PbTi2O6 (space group C2/m), interstitial Ti / r2SCAN with HSE06 band edges (remark: further charges may be stable) / donor ionization energy (+1/0): 0.01 eV
GaAlNSb (space group P3m1) / HSE / electronic DOS in a window of about ±0.2 eV centered on the Fermi energy: 0.298 states/eV per atom
RbKAgO(NO<sub>3</sub>) (space group No. 75) / r²SCAN / formation energy: -0.9 eV atom⁻¹
Y<sub>4</sub>Pd<sub>3</sub>Ge (space group No. 25) / r²SCAN / (ρλ)_max (worst transport axis): 50.3 ×10⁻¹⁶ Ω m²